Simulation summary

Ag2TiTeO6 [R3]; r2SCAN meta-GGA; elastic tensor component C11 204 GPa; elastic tensor component C12 121 GPa; elastic tensor component C13 70.6 GPa; elastic tensor component C33 123 GPa; elastic tensor component C44 0.7 GPa; elastic tensor component C14 4.4 GPa
YMnAl11 [C2/m]; r2SCAN meta-GGA; elastic tensor component C46 -5.2 GPa